Compound, System, experiment, Functional, Remark, Mean phonon thermal conductivity at 300 K from Boltzmann transport with the HSE06 hybrid functional [W/m-K], "Lattice thermal conductivity along the least conductive direction at 300 K (BTE, HSE06) [W/m-K]", κL anisotropy (max/min) at 300 K from the HSE06 phonon BTE
rock-salt nickel oxide, temperature: 300, thermal conductivity = 0.4 W/(cm K) (273 K), Boltzmann equation in the hybrid HSE06, without scattering by spins, 39.92, 39.92, 1.00